DFT results

crystal & symmetry & theory & result \\
\hline
silica (SiO2) & P1, No. 1 & PET-MAD-S 1.6 (machine-learned potential) & conventional cell volume 204.5 Å³; number of formula units Z 4 \\
Rb3HI2 & P4/mmm, No. 123 & PET-OMat-S+D3(BJ) (machine-learned potential) & cell volume (6 atoms) 282.0 Å³; volume per atom 47.01 Å³ \\
AuYNa2F6 & Fm-3m, No. 225 & revPBE & unit cell volume 794.0 Å³; number of atoms in the cell 40 \\
Pt4GeSi3 & Pm & DFT-LDA & cell volume 119.8 Å³; number of formula units Z 1 \\
AlMnBO5 & P-1, No. 2 & r2SCAN+U & cell volume (32 atoms) 268.5 Å³ \\
PbSc3N & Pm-3m, No. 221 & GGA-PBE & cell volume V 90.55 Å³; number of formula units Z 1; volume per atom 18.11 Å³ \\
LuAlTa2O8 & P2 & SevenNet-l3i5 (machine-learned potential) & volume of the conventional unit cell 138.5 Å³; number of atoms in the cell 12; volume per atom 11.55 Å³ \\
Pb4SnSe2Te3 & R3m & GFN1-xTB (tight binding) & volume of the unit cell (hexagonal axes, 30 atoms) 823.7 Å³ \\
In5Zr4Zn & P4/mmm, No. 123 & r²SCAN & unit-cell volume 214.1 Å³; number of formula units Z 1; volume per atom 21.41 Å³ \\
TaZr2Sb & P4/mmm, No. 123 & PET-MAD-S 1.6 (machine-learned potential) & volume of the unit cell (Z = 1) 84.97 Å³; volume per atom 21.24 Å³ \\
boron nitride (BN) & F-43m, No. 216 & DFT-LDA & cell volume (Z = 4) 46.06 Å³ \\
WVTe4 & R3m & r2SCAN+rVV10 & unit cell volume (hexagonal axes, 18 atoms) 467.9 Å³; volume per atom 25.99 Å³ \\
TlGeI3 & R3m, No. 160 & GGA-PBEsol & volume of the conventional unit cell (hexagonal axes, 15 atoms) 592.7 Å³ \\
Li7Fe2O2Cl9 & Immm & r²SCAN & unit cell volume 672.4 Å³; number of formula units Z 2 \\
Mn3FeCo4P4 & Pm & GGA-PBE & conventional cell volume 134.2 Å³; number of atoms in the cell 12; volume per atom 11.18 Å³ \\
lithium hydride (LiH) & Fm-3m, No. 225 & r²SCAN & volume of the conventional unit cell (Z = 4) 64.56 Å³ \\
SbS2 & C2/m, No. 12 & rev-vdW-DF2 & volume of the unit cell 279.7 Å³; number of atoms in the cell 12 \\
BaMn3Co4O12 & Im-3 & PBE+U & unit-cell volume (Z = 2) 412.8 Å³; volume per atom 10.32 Å³ \\
La(OH)S & P21/m & r²SCAN & unit-cell volume 147.9 Å³; number of formula units Z 2 \\
selenium monosulfide (SeS) & P4/mmm, No. 123 & PBEsol+D3(BJ) & unit cell volume (Z = 1) 36.97 Å³; volume per atom 18.48 Å³ \\
PtWSe4 & P3m1, No. 156 & vdW-DF-C09 & unit cell volume 125.4 Å³; number of atoms in the cell 6 \\
Al3CoTi2 & P4/mmm, No. 123 & SOGGA & unit-cell volume (6 atoms) 85.12 Å³ \\
HfTaTi2Si4 & Pmm2 & PET-OMat-S (machine-learned potential) & unit cell volume 126.9 Å³; number of formula units Z 1 \\
Mn4O7 & P-1, No. 2 & r2SCAN+U & unit cell volume 222.9 Å³; number of atoms in the cell 22; volume per atom 10.13 Å³ \\